1. La3GeN (Pm-3m): rMS-RPBEl volume of the conventional unit cell 126.4 Å³, number of formula units Z 1
2. MgGa2As2 (Cmmm): r²SCAN volume of the conventional unit cell 205.1 Å³, number of atoms in the cell 10, volume per atom 20.51 Å³